{"compound": "ZnMnSnO4", "space_group": "P4122", "method": "r2SCAN+U", "energy above hull [meV/atom]": 11, "density [g/cm³]": 5.97, "formation energy with spin-orbit coupling [eV/atom]": -1.892}
{"compound": "FrNiCl3", "space_group": "P63/mmc", "method": "r2SCAN+U+rVV10", "energy above hull [meV/atom]": 0.0, "density [g/cm³]": 4.80, "formation energy with spin-orbit coupling [eV/atom]": -1.584}
{"compound": "LiCuPaS3", "space_group": "P21/m", "method": "r2SCAN", "energy above hull [meV/atom]": 46, "cohesive energy [eV/atom]": 4.86, "density [g/cm³]": 5.80, "formation energy with spin-orbit coupling [eV/atom]": -1.410}
{"compound": "Ca(SH)I", "space_group": "P63mc", "method": "r2SCAN+rVV10", "energy above hull [meV/atom]": 15, "cohesive energy [eV/atom]": 3.64, "density [g/cm³]": 3.08, "formation energy with spin-orbit coupling [eV/atom]": -1.358}
{"compound": "RbKRuF6", "space_group": "P312", "method": "r2SCAN", "energy above hull [meV/atom]": 55, "cohesive energy [eV/atom]": 4.01, "density [g/cm³]": 3.11}
{"compound": "BaSrCoWO6", "space_group": "R3m", "method": "r2SCAN+U", "energy above hull [meV/atom]": 12, "density [g/cm³]": 7.21}
{"compound": "Tl4Sn5S12", "space_group": "P-1", "experimental value": "density = 5.57 g/cm³ (triclinic, calculated from X-ray cell)", "method": "r2SCAN+rVV10", "energy above hull [meV/atom]": 15, "cohesive energy [eV/atom]": 3.54, "density [g/cm³]": 5.57, "formation energy with spin-orbit coupling [eV/atom]": -0.472}
{"compound": "CaH3SBr3", "space_group": "Cm", "method": "r2SCAN+rVV10", "energy above hull [meV/atom]": 10, "cohesive energy [eV/atom]": 3.10, "density [g/cm³]": 3.04}